First-principles data

compound & symmetry & functional & cell volume [Å³] & number of formula units Z \\
\hline
Co3 Fe1 & No. 25 & SevenNet-l3i5 (machine-learned potential) & 43.75 & 1 \\